Compound	Space group	Theory	Result	lab value
Cs3CdIn3Br8	R-3m	r2SCAN+rVV10	ΔE_hull 98 meV per atom; E_coh 2.82 eV per atom; crystal density 3.96 g/cm³	-
Sr2OIBr	C2/m	r2SCAN+rVV10	ΔE_hull 45 meV per atom; E_coh 4.46 eV per atom; crystal density 4.09 g/cm³; ΔEf with SOC -2.519 eV per atom	-
copper antimony disulfide	C2/c	DFT-r2SCAN	ΔE_hull 37 meV per atom; E_coh 3.38 eV per atom; crystal density 4.81 g/cm³; ΔEf with SOC -0.284 eV per atom	CuSbS2 (Pnma): formation enthalpy -119 kJ/mol (298 K, EMF); CuSbS2 (chalcostibite, Pnma): density 4.959 g/cm³ (natural mineral, specific gravity)
Sr3NAt3	C2/m	r2SCAN+rVV10	ΔE_hull 0.0 meV per atom; crystal density 5.73 g/cm³; ΔEf with SOC -1.336 eV per atom	-